First-principles data

AlMoCo2 in P4/mmm | r2SCAN meta-GGA | density of states at the Fermi energy 0.32 per eV per atom
Ir2TaTi in P4/mmm, (110) slab, 4.1 Å slab | DFT (PBEsol) | DOS near E_F (about ±0.2 eV) 1.067 states/eV per atom
AuNa2As in Cmcm | r2SCAN meta-GGA | elastic constant C11 69.6 GPa | elastic constant C12 12.6 GPa | elastic constant C13 5.5 GPa | elastic constant C22 72.8 GPa | elastic constant C23 36.6 GPa | elastic constant C33 58.3 GPa
Ca2ZnPN in P21/m | r²SCAN + spin-orbit coupling | undoped thermopower at 600 K with ∇T along the direction of best electrical conduction 757 μV K⁻¹ | undoped thermopower at 900 K with ∇T along the direction of best electrical conduction 532 μV K⁻¹ | S (undoped, second-best conducting axis, 600 K) -144 μV K⁻¹ | S (undoped, second-best conducting axis, 900 K) -92 μV K⁻¹ | thermoelectric power of the undoped crystal along its least conducting principal axis at 600 K -261 μV K⁻¹ | thermoelectric power of the undoped crystal along its least conducting principal axis at 900 K -256 μV K⁻¹
LaRhGe2 in Immm | r2SCAN meta-GGA | bare conduction-electron plasma energy E_p 2.85 eV | minimum principal-axis bare plasma energy ħω_p,min 1.58 eV | ħω of the lowest plasmon 14.96 eV | absorptance averaged over the solar spectrum in the opaque limit 49 % | T_lum (film thickness 10 nm) 26 % | width of the hyperbolic region 0.00 eV
NiNa4PoO6 in P-1 | r²SCAN+U | zz component of the Ni electric-field-gradient tensor in its principal axis system 1.23 ×10²¹ V/m² | EFG asymmetry parameter η at the Ni site 0.66 | Ni quadrupolar coupling constant C_Q (absolute value) 4.80 MHz | highest NQR transition frequency for Ni 2.57 MHz | zz component of the Po electric-field-gradient tensor in its principal axis system -4.80 ×10²¹ V/m² | EFG asymmetry parameter η at the Po site 0.37
wurtzite-derived Zn2PN3, positive charge carriers (holes) | HSE06 + spin-orbit coupling | peak relaxation-time-normalized power factor at 300 K 23 ×10¹⁰ W/(m K² s) | peak relaxation-time-normalized power factor at 600 K 62 ×10¹⁰ W/(m K² s) | peak relaxation-time-normalized power factor at 900 K 89 ×10¹⁰ W/(m K² s)
Mg4TeSe3 in R3m | r2SCAN meta-GGA | refractive index for light polarized perpendicular to the c axis 2.118 | index of refraction for c-polarized light 2.111
Fm-3m Ir2P(110) on Pmc21 AlGaN2(100) [wurtzite (11-20)] | r²SCAN+rVV10 | shortest interatomic distance across the interface 2.10 Å | potential step due to the interface dipole 0.715 eV
Sc3Au4Si4 in Immm | r2SCAN meta-GGA | bare conduction-electron plasma energy E_p 2.76 eV | minimum principal-axis bare plasma energy ħω_p,min 1.95 eV | ħω of the lowest plasmon 15.47 eV | absorptance averaged over the solar spectrum in the opaque limit 48 % | T_lum (film thickness 10 nm) 21 % | width of the hyperbolic region 0.00 eV
Ca2LaBiO6 in R-3 | DSH | calculated E_g (direct) 5.171 eV
Ta2LaBa3O9 in P-3m1 | r2SCAN meta-GGA | incompressibility 136 GPa